Cd2Ge2As3P (space group #5); r2SCAN and r2SCAN+rVV10; high-frequency relative permittivity 13.2; ε_ion 2.32; refractive index 3.64; n_max − n_min 0.104; below-gap reflectance 0.324; electronic polarizability volume 37.1 Å³ per formula unit
Sr2CdUO6 (space group #14); DFT (r2SCAN); high-frequency relative permittivity 4.18; ε_ion 10.7; refractive index 2.04; n_max − n_min 0.024; below-gap reflectance 0.118; electronic polarizability volume 18.4 Å³ per formula unit
BaAg2S2 (space group #141); hybrid DFT (HSE06); high-frequency relative permittivity 5.17; refractive index 2.27; n_max − n_min 0.033; below-gap reflectance 0.151; electronic polarizability volume 18.1 Å³ per formula unit
CrTa3(PO4)6 (space group #146); r2SCAN+U and HSE06; high-frequency relative permittivity 2.96; ε_ion 6.06; refractive index 1.72; n_max − n_min 0.025; below-gap reflectance 0.070; electronic polarizability volume 44.7 Å³ per formula unit
CdCl2-type CoCl2; r2SCAN+U+rVV10 and HSE06; high-frequency relative permittivity 3.41; ε_ion 2.03; refractive index 1.85; n_max − n_min 0.192; below-gap reflectance 0.089; electronic polarizability volume 6.67 Å³ per formula unit [experiment: refractive index 1.51 (at 630 nm)]
MnPd3O6 (space group #65); PBEsol+U; high-frequency relative permittivity 17.7; ε_ion 5.19; refractive index 4.21; n_max − n_min 0.437; below-gap reflectance 0.379; electronic polarizability volume 22.4 Å³ per formula unit
YBi3V4O16 (space group C222); hybrid DFT (HSE06); high-frequency relative permittivity 4.71; refractive index 2.17; n_max − n_min 0.272; below-gap reflectance 0.136; electronic polarizability volume 44.5 Å³ per formula unit
Ba2NdRuO6 (space group #225); r2SCAN and HSE06 (remark: has imaginary modes); high-frequency relative permittivity 5.02; refractive index 2.24; n_max − n_min 0.000; below-gap reflectance 0.147; electronic polarizability volume 21.1 Å³ per formula unit; frequency of the highest polar LO mode 724 1/cm